Calculated properties

ScTiZr$_2$ (Pmmn, orthorhombic)
functional: r2SCAN meta-GGA
Sc 3d electron count per atom (filled states): 1.8
DOS-weighted average of E − E$_F$ over occupied Sc 3d states: -0.97 eV
Zr 4d electron count per atom (filled states): 3.2
DOS-weighted average of E − E$_F$ over occupied Zr 4d states: -1.41 eV
Ti 3d electron count per atom (filled states): 2.8
DOS-weighted average of E − E$_F$ over occupied Ti 3d states: -1.26 eV

SrAl$_2$Cm$_2$O$_7$ (I4/mmm, tetragonal)
functional: r2SCAN meta-GGA
O 2p electron count per atom (filled states): 5.1
barycentre of the filled part of the O 2p band referenced to the valence band edge E$_v$: -2.80 eV